{"compound": "Hf3ZrC4", "space_group": "P4/mmm", "method": "MS1", "unit cell volume [Å³]": 100.3, "number of formula units Z": 1}
{"compound": "Zr4Co4BiSb3", "space_group": "P-43m", "method": "DFT (PBE)", "unit cell volume [Å³]": 230.1, "number of atoms in the cell": 12}
{"compound": "In2AlAs3", "space_group": "I-4m2", "method": "DFT-LDA", "unit cell volume (12 atoms) [Å³]": 308.5, "volume per atom [Å³]": 25.71}
{"compound": "YZr3", "space_group": "Pmm2", "method": "r2SCAN+D3(BJ)", "unit cell volume [Å³]": 99.45, "number of atoms in the cell": 4}